Calculated properties

Task: estimate the PBEsol, quasi-harmonic to first order, at constant pressure result for ZrSi in Fm-3m.
Answer: constant-pressure heat capacity at room temperature calculated with PBEsol 44.6 J/(mol K)

Task: estimate the PBEsol, quasi-harmonic to first order, at constant pressure result for PaAs2 in P4/nmm.
Answer: constant-pressure heat capacity at room temperature calculated with PBEsol 74.4 J/(mol K)

Q: What does PBEsol, quasi-harmonic to first order, at constant pressure give for BaPb(BO$_{3}$)$_{2}$ in R-3, no. 148?
A: The constant-pressure heat capacity at room temperature calculated with PBEsol is 170 J/(mol K).

Q: What does PBEsol, quasi-harmonic to first order, at constant pressure give for Zr$_{2}$PN in P6$_{3}$/mmc, no. 194?
A: The constant-pressure heat capacity at room temperature calculated with PBEsol is 85.2 J/(mol K).